Simulation summary

When Mg3B7O13Cl (F-43c) is calculated with r2SCAN meta-GGA, the unit cell volume (192 atoms) is 1749 Å³.